Simulation summary

| crystal | space group | system | functional | result |
|---|---|---|---|---|
| trigonal Se | P3121 | S on Se's site, in the growth that favours it most | r2SCAN+rVV10 with HSE06 band edges | defect formation energy at mid-gap 0.14 eV |
| CCoInMn$_{2}$ | P4/mmm | - | r2SCAN meta-GGA | C$_{11}$ 273 GPa; C$_{12}$ 69.1 GPa; C$_{13}$ 96.6 GPa; C$_{33}$ 272 GPa; C$_{44}$ 76.1 GPa; C$_{66}$ 70.3 GPa |